At the r²SCAN level, LaFeB (P4/nmm) shows a total spin moment of 0.00 μB per formula unit.

According to r²SCAN, Ba8In2Bi (C2/m) has a magnetic moment of 2.94 μB/formula unit.

At the GGA-PBE level, FeSi-type RhSi shows a total magnetic moment of 0.00 μB per formula unit.

At the optB86b-vdW level, NiIrMnMo (Pmmm) (remark: doubtful; another spin order may be lower) shows a total spin moment of 1.63 μB per formula unit.

At the HSE06+D3 level, Bi4GeTe7 (P-3m1) shows a total spin moment of 0.00 μB/formula unit.

According to r²SCAN, Zn2Pt2Ti3 (Cmmm) has a magnetic moment of 0.00 μB/formula unit.

At the r²SCAN level, W2InN5 (P3) shows a magnetic moment of 0.00 μB/formula unit.

According to GGA-PBE, ZrSi4C5 (R3m) has a total spin moment per formula unit of 0.00 μB.

At the r²SCAN level, TaAu2 (I4/mmm) shows a total spin moment of 0.00 μB per formula unit.

At the r²SCAN+rVV10 level, Sn2SbO6 (P-6c2) shows a total magnetic moment per formula unit of 0.00 μB.

According to r²SCAN+rVV10, TlZr2N MAX phase has a net moment of 0.00 μB per formula unit.

At the r²SCAN level, Os6Y2Ba2LiSi6 (I4/mmm) shows a net moment per formula unit of 0.00 μB.

At the r²SCAN level, Nb3KO8 (P21/m) shows a total magnetic moment of 0.00 μB/formula unit.

At the HSE06+D3 level, ScSbTe3 (P3m1) shows a total spin moment of 0.00 μB per formula unit.

At the r²SCAN level, SnCuSc (F-43m) shows a total spin moment of 0.00 μB/formula unit.

At the r²SCAN+rVV10 level, Pb21CoV7O32(PO4)6 (R3) shows a net magnetic moment per formula unit of 0.00 μB.